{"formula": "tetragonal P4Pd4Zr3", "sg": "I-42m", "xc": "r2SCAN", "cell volume V [Å³]": 381.0, "number of atoms in the cell": 22, "volume per atom [Å³]": 17.32}
{"formula": "monoclinic rhodium monosilicide", "sg": "P2_1/c", "xc": "HSE06", "cell volume V (Z = 4) [Å³]": 103.6}
{"formula": "monoclinic Ce2GeRh", "sg": "P2_1/m", "xc": "PBEsol", "cell volume V (Z = 2) [Å³]": 177.8, "volume per atom [Å³]": 22.23}
{"formula": "orthorhombic Ni5Pd", "sg": "Cmmm", "xc": "r2SCAN+rVV10", "cell volume V (Z = 2) [Å³]": 134.6}